RuCuAl2 [P4/mmm] was studied in PET-OMAD-S (machine-learned potential), where its volume of the conventional unit cell (4 atoms) equals 51.95 Å³. MgBeZn₂Te₄ [P3m1, no. 156] was studied in MACE-MPA-0 (machine-learned potential), where its cell volume V (8 atoms) equals 234.4 Å³ and its volume per atom equals 29.30 Å³.